| Formula | Symmetry | Theory | Remark | Result |
|---|---|---|---|---|
| tetragonal Al4SSn2Te | I-4 | PBEsol | - | volume of the conventional unit cell 434.6 Å³; number of formula units Z 2 |
| tetragonal GeO4Zn2 | I-42m | AM05 | - | volume of the conventional unit cell 184.7 Å³; number of atoms in the cell 14 |
| chalcopyrite As2CdSi | I-42d | r2SCAN+rVV10 | - | volume of the conventional unit cell 378.7 Å³; number of formula units Z 4 |
| rhombohedral Nb6Ti7 | R-3m | PBEsol | - | volume of the conventional unit cell (hexagonal axes) 683.4 Å³; number of formula units Z 3 |
| tetragonal CoPdSi2 | P4/mmm | MACE-MPA-0 (machine-learned potential) | doubtful: it relaxed to a cell whose proportions differ from the given one's by over 8% | volume of the conventional unit cell 49.20 Å³; number of atoms in the cell 4 |
| monoclinic Bi6S5SeTe3 | Cm | HSE06+D3 | - | volume of the conventional unit cell 885.2 Å³; number of atoms in the cell 30 |
| orthorhombic Li2O2 | Pmmn | r2SCAN | - | volume of the conventional unit cell (Z = 2) 64.56 Å³ |
| Ge2Si | Cmc21 | HSE06 | - | volume of the conventional unit cell (Z = 8) 524.9 Å³ |
| monoclinic ordered MoS0.25Te1.75 | Pm | rev-vdW-DF2 | - | volume of the conventional unit cell (12 atoms) 293.9 Å³ |
| orthorhombic AuPdSn8 | C222 | r2SCAN | - | volume of the conventional unit cell 496.3 Å³; number of atoms in the cell 20 |
| tetragonal AuIrSr4 | P4/mmm | r2SCAN | - | volume of the conventional unit cell (Z = 1) 203.1 Å³; volume per atom 33.85 Å³ |
| cubic IrRh3 | Pm-3m | r2SCAN | - | volume of the conventional unit cell 55.31 Å³; number of atoms in the cell 4; volume per atom 13.83 Å³ |
| cubic AsMnNi6 | Fm-3m | r2SCAN | - | volume of the conventional unit cell 358.7 Å³; number of formula units Z 4 |
| Ca2AgZn4Al3 | P-4m2 | r2SCAN | - | volume of the conventional unit cell (Z = 1) 195.3 Å³ |
| trigonal As2Pd2Y | P-3m1 | HISS+SOC | - | volume of the conventional unit cell (Z = 1) 96.86 Å³ |
| rhombohedral BaTiO3 | R3m | optB86b-vdW | - | volume of the conventional unit cell (hexagonal axes, 15 atoms) 193.7 Å³ |